Computed values

When YAgMgTe3 (R3m, rhombohedral) (temperature: 600, bands: hse06, carriers: electrons, doping: 19) is calculated with phonons at Γ and the response to a field (r2SCAN), the zero-frequency dielectric constant ε(0) given to AMSET is 12.3 and the effective POP energy is 23 meV.

We ran phonons at Γ and the response to a field (r2SCAN) on SrLaO2Br (Cmcm, orthorhombic) and found that its zero-frequency dielectric constant ε(0) given to AMSET is 23.7 and its effective POP energy is 23 meV.

We ran phonons at Γ and the response to a field (r2SCAN+rVV10) on As2OS2 (P-1, triclinic) and found that its zero-frequency dielectric constant ε(0) given to AMSET is 20.3 and its effective POP energy is 33 meV.

We ran phonons at Γ and the response to a field (r2SCAN+rVV10) on SrPdTeO6 (P-31c) (temperature: 600, bands: hse06, carriers: electrons, doping: 19) and found that its zero-frequency dielectric constant ε(0) given to AMSET is 9.4 and its effective POP energy is 43 meV.

We ran phonons at Γ and the response to a field (r2SCAN) on BeCdGe2P4 (I-4, tetragonal) and found that its zero-frequency dielectric constant ε(0) given to AMSET is 12.1 and its effective POP energy is 44 meV.

We ran phonons at Γ and the response to a field (r2SCAN) on stannite-type silver zinc tin sulfide and found that its zero-frequency dielectric constant ε(0) given to AMSET is 9.8 and its effective POP energy is 34 meV.

When K2PbIn2O6 (C2/m, monoclinic) is calculated with phonons at Γ and the response to a field (r2SCAN), the zero-frequency dielectric constant ε(0) given to AMSET is 9.1 and the effective POP energy is 54 meV.

When YScTe2Se2 (P-1, triclinic) (temperature: 600, bands: hse06, carriers: electrons, doping: 19) is calculated with phonons at Γ and the response to a field (r2SCAN), the zero-frequency dielectric constant ε(0) given to AMSET is 31.6.

When Mg2VN3 (Cmc21, orthorhombic) is calculated with phonons at Γ and the response to a field (r2SCAN+rVV10), the zero-frequency dielectric constant ε(0) given to AMSET is 11.8 and the effective POP energy is 90 meV.